SrCuPF [P4/nmm, #129] by r2SCAN+rVV10 => ΔEf -2.00 eV atom⁻¹
Sc4GaC2Sb [P-6m2, #187] by DFT (r2SCAN) => ΔEf -0.76 eV atom⁻¹
TaMoN2 [Pmn2_1, #31] by WC (remark: doubtful: it includes the strain energy of another functional's geometry) => ΔEf -0.60 eV atom⁻¹
LiScS2 [R-3m, #166] by DFT (r2SCAN) => ΔEf -2.02 eV atom⁻¹